First-principles data

Compound  Space group  Method  Density [g/cm³]  Energy above competing phases [meV/atom]
Ra3AsAt3  Pmmm, #47  r²SCAN  6.20  43